Simulation summary

Au8 Cu2 Zn1 (No. 12)
functional: DFT-r2SCAN
CIE 1976 lightness: 84
CIELAB red-green coordinate a*: 3
color parameter b*: 17
colour coordinate C* (CIELAB): 17

Ca1 Cu2 Ge2 Sr1 (No. 164)
functional: DFT-r2SCAN
hyperbolic window width: 0.12 eV
average imaginary part of the interband relative permittivity (800–2500 nm): 13

LaAg2CuF8 (P-1)
functional: DFT-r2SCAN
volume dependence of the magnetic moment, ∂ln m/∂ln V: -0.10
bulk modulus −V(∂P/∂V): 68.1 GPa

ordered Sn0.25Si0.25Ge0.5 (No. 12)
functional: DFT-r2SCAN
heat of formation: 0.06 eV atom⁻¹

NiSe (R-3m), sheet, 4 layers
functional: DFT (LDA)
cleavage energy Ecl: 0.50 J/m2

2H-AlN, Ge-on-Al substitution next to an Y-on-Al substitution (Ge_{Al}–Y_{Al})
functional: DFT-HSE06
remark: the host may rearrange around Ge_Al–Y_Al(-1)
metastable ε(0/1-) − Ev: 4.34 eV
metastable Ec − ε(0/1-): 1.25 eV

As2 Fr2 S6 Sn1 (No. 164)
functional: DFT-HSE06
calculated minimum direct band gap: 1.20 eV
calculated Eg^SOC: 1.20 eV
calculated spin-orbit-corrected direct band-gap energy: 1.20 eV

Al4 Au4 Ba3 O10 Sr3 (No. 146)
functional: DFT-r2SCAN
magnetic moment: 0.00 μB per atom

Au1 Br2 Cl2 K2 (No. 65), biaxially strained by -1% in the (001) plane
functional: DFT-PBEsol
volume: 30.3 Å³/atom

In4 Sc5 Y1 (No. 123)
functional: DFT-r2SCAN
shortest Sc–In bond length: 3.11 Å
NN Y–Y separation: 3.31 Å

Br1 Ca1 Cl2 Tl1 (No. 63)
functional: r²SCAN+rVV10 shifted to the HSE06 gap
na(589 nm): 1.97
n (E ∥ b, λ = 589 nm): 2.00
c-axis refractive index at 589 nm: 1.95

Fe3 V1 (No. 221)
functional: DFT-PBEsol
remark: doubtful
N(E) within ~0.2 eV of EF: 0.949 states/eV per atom
⟨vF⟩: 3.677 10⁵ m/s
spin polarisation of the electronic states near the Fermi level: -35.03 %
arithmetic mean of the Voigt and Reuss shear moduli: 110.1 GPa
aggregate Young's modulus Y (VRH): 287.4 GPa
elastic constant C11: 321.1 GPa

Cu2O (Pn-3m), Zn on Cu's site next to Zn on Cu's site
functional: DFT-r2SCAN
complex binding energy for (Zn_{Cu}-Zn_{Cu})^{2+} from Zn_{Cu}^{1+} + Zn_{Cu}^{1+} (energy released on pairing): -0.22 eV
complex binding energy for (Zn_{Cu}-Zn_{Cu})^{1+} from Zn_{Cu}^{0} + Zn_{Cu}^{1+} (energy released on pairing): 0.33 eV
complex binding energy for (Zn_{Cu}-Zn_{Cu})^{0} from Zn_{Cu}^{0} + Zn_{Cu}^{0} (energy released on pairing): 0.79 eV

alpha-N (No. 205)
functional: vdW-DF3-opt1
remark: doubtful: the result may have an error that comes from the set-up or the analysis
wavenumber of the lowest-lying optical phonon at the Brillouin zone centre (negative if imaginary): -34.34 cm⁻¹

Rh2 Ti3 Zn1 (No. 123)
functional: DFT-r2SCAN
abs. cross section per particle volume (small sphere in water, 400–700 nm): 15 μm²/μm³
abs. cross section per particle volume (small sphere in water, 700–1350 nm): 5.5 μm²/μm³

Li14 Mn2 Se9 (No. 147)
functional: DFT-HSE06
calculated E_gap: 3.54 eV

Au1 W1 (No. 67), using the NbAu cell parameters
functional: DFT-r2SCAN
wavenumber of the lowest-lying optical phonon at the Brillouin zone centre (negative if imaginary): -82.43 cm⁻¹

Ba1 Mn1 O7 P2 (No. 14)
functional: r²SCAN+U
energy above hull (E_hull): 0.0 meV per atom
mass density: 3.92 g/cc

Bi1 Ce1 Pd6 (No. 123)
functional: DFT-r2SCAN
volume: 17.4 Å³/atom

Au1 In5 Sc6 (No. 65)
functional: DFT-r2SCAN
Bader volume averaged over Sc sites: 13.2 Å^3
Bader volume averaged over Au sites: 30.9 Å^3
Bader volume averaged over In sites: 30.0 Å^3

YMnRuSi2 (I-4m2), (101) surface, ending in half a plane of Y over Mn
functional: DFT-r2SCAN
work function φ: 3.36 eV

Mg1 O6 Pd3 (No. 65), 600 K
functional: DFT-r2SCAN
a-axis lattice thermal conductivity of a single 100 nm grain: 6.9 W/m-K
lattice thermal conductivity κL of an individual 100 nm crystallite along the b axis: 6.1 W/m-K
c-axis lattice thermal conductivity of a single 100 nm grain: 9.2 W/m-K

Co1 Mo1 Ni1 W1 (No. 129), superlattice, 1/1 stacking
functional: DFT-PBEsol
bulk modulus B0: 277 GPa

La1 P1 Pd5 (No. 123), As-on-P substitution (As_{P}), 1 out of 4
functional: DFT-PBEsol
N(E) within ~0.4 eV of EF: 0.367 states/eV per atom

MoS2 (P-6m2), electrons
functional: HSE06 with spin–orbit coupling
600 K Seebeck coefficient when doped to 1e+18 carriers per cubic centimeter: -672 μV K⁻¹
600 K Seebeck coefficient when doped to 1e+19 carriers per cubic centimeter: -475 μV K⁻¹
600 K Seebeck coefficient when doped to 1e+20 carriers per cubic centimeter: -282 μV K⁻¹
600 K Seebeck coefficient when doped to 1e+21 carriers per cubic centimeter: -120 μV K⁻¹

orthorhombic-I HfO2, temperature: 300
functional: DFT-r2SCAN
highest principal lattice thermal conductivity (LTC) at 300 K from an r2SCAN phonon BTE calculation: 15.59 W/m-K
isotropic average of the lattice thermal conductivity tensor at 300 K without isotopic disorder (phonon Boltzmann equation, r2SCAN meta-GGA): 14.72 W/m-K
four-phonon scattering fraction for heat-carrying modes at 300 K from the Boltzmann transport equation with r2SCAN: 2.6 %
MFP below which phonons contribute 50% of κ_lat at 300 K (r²SCAN, BTE): 69.1 nm
κL along a at 300 K (BTE, r2SCAN): 15.59 W/m-K
b-axis κl at T = 300 K obtained by solving the BTE with the r²SCAN functional: 13.28 W/m-K
measured: HfO2 (phase not stated): thermal conductivity 1.14 W/(m K) (298 to 698 K)

Os2HfSi (Fm-3m)
functional: r²SCAN+rVV10
heat of formation: -0.52 eV atom⁻¹

MoNi2Pd6 (C2/m)
functional: DFT-r2SCAN
maximum sphere-projected spin moment: 0.54 μ_B

F4 Mg1 Rb1 Tl1 (No. 107), biaxially strained by -2.4% in the (001) plane
functional: DFT-PBEsol
wavenumber of the lowest-lying optical phonon at the Brillouin zone centre (negative if imaginary): 54.49 cm⁻¹
relative permittivity εr (electronic contribution, averaged over directions): 2.839
n_avg (long-wavelength limit, mean over directions): 1.685
extraordinary minus ordinary refractive index: -0.074

rock-salt MgS
functional: DFT-r2SCAN
average static dielectric constant: 14.8
average polar phonon energy: 50 meV
mean energy of the phonon modes ⟨Eph⟩: 28 meV
measured: static permittivity 11 (rock salt)

NbVSb4 (Cm)
functional: DFT-r2SCAN
remark: With all its spins parallel, the crystal lies 1.0 meV per spin above this order in r2SCAN, which is far less than in the model. So its spins don't follow the model, and none of these values can be relied on
⟨μ_spin(V)⟩ within atomic spheres: 0.62 μ_B

Cd3Mn2Te5 (I-4m2)
functional: r²SCAN+rVV10
mean Bader charge on cadmium atoms: 0.61 e
mean Bader charge on manganese atoms: 0.97 e
mean Bader charge on tellurium atoms: -0.75 e